Simulation summary

According to HSE06, LaIr2 (Fd-3m) has a unit-cell volume of 451.0 Å³, a number of atoms in the cell of 24 and a volume per atom of 18.79 Å³.
According to r2SCAN, monoclinic Ga5Na3S6 (C2/m) has a volume of the unit cell (28 atoms) of 604.0 Å³.
At the PBE+D3(BJ) level, GaAl2N3 (P3m1) shows a volume of the unit cell (Z = 1) of 65.95 Å³.
According to r2SCAN, VNi15Al4 (P4/mmm) has a unit cell volume (Z = 1) of 218.4 Å³.
According to r2SCAN, tetragonal Ru5VSc2Si2 (P4/mbm) has a cell volume (20 atoms) of 293.8 Å³.
At the HSE06 level, tetragonal NbNa2CsO4 (I-42m) shows a unit-cell volume of 290.8 Å³ and a number of atoms in the cell of 16.
According to TM, tetragonal AlZnPd2Sr (I-4m2) has a volume of the unit cell of 196.2 Å³ and a number of atoms in the cell of 10.
At the r2SCAN+U level, Y2NiMnO6 (P21/c) shows a unit cell volume (20 atoms) of 217.0 Å³ and a volume per atom of 10.85 Å³.
At the r2SCAN level, rhombohedral Li6SbBi (R-3m) shows a cell volume V (hexagonal axes, Z = 3) of 432.4 Å³.
At the PBEsol level, tetragonal Co2NbTiSi4 (P-4m2) shows a volume of the conventional unit cell (8 atoms) of 102.0 Å³.
According to r2SCAN+rVV10, Sr4ScAlO6Cl2 (Pmma) has a volume of the unit cell (Z = 2) of 437.4 Å³.
At the LDA level, triclinic PCl3 (P-1) shows a unit cell volume of 195.9 Å³, a number of atoms in the cell of 8 and a volume per atom of 24.49 Å³.